Task: estimate the r²SCAN result for WP (P-6m2).
Answer: interband contribution to ε<sub>2</sub> at 0.5 eV 2.5, interband contribution to ε<sub>2</sub> at 0.75 eV 7.1, interband contribution to ε<sub>2</sub> at 1 eV 6.7, interband contribution to ε<sub>2</sub> at 1.25 eV 6.3, interband contribution to ε<sub>2</sub> at 1.5 eV 7.7 and interband contribution to ε<sub>2</sub> at 2 eV 17

Q: What does WC give for AgZn<sub>4</sub>Y (F-43m)?
A: The near-Fermi-level density of states (DOS, window half-width ≈ 0.2 eV) is 0.526 states/eV per atom.

Q: What does LDA give for GaTlLi<sub>2</sub>Se<sub>4</sub> (Aem2) (remark: doubtful: it includes the strain energy of another functional's geometry)?
A: The energy relative to the I-4 ordering is 29.26 meV atom⁻¹.

Q: What does r2SCAN + SOC give for ScBi<sub>3</sub>Se<sub>6</sub> (P2<sub>1</sub>/m) (remark: The undoped crystal's own electrons and holes change the coefficient by 10 μV/K or more up to 10¹⁹ per cm³ at 600 K and up to 10²⁰ at 900 K, and the second set's often at heavier doping and lower temperature too. Those values, of which some even have their sign reversed, hang on the gap, and on giving electrons and holes the same relaxation time. r2SCAN usually makes a gap too narrow. HSE06 gives these bands a gap of 0.56 eV)?
A: The Seebeck coefficient S of the undoped material in its most conductive direction at 300 K is -619 uV/K, the Seebeck coefficient S of the undoped material in its most conductive direction at 600 K is -385 uV/K, the Seebeck coefficient S of the undoped material in its most conductive direction at 900 K is -288 uV/K, the 300 K undoped thermopower along the axis of second-highest σ is 421 uV/K, the 600 K undoped thermopower along the axis of second-highest σ is -30 uV/K and the 900 K undoped thermopower along the axis of second-highest σ is 17 uV/K.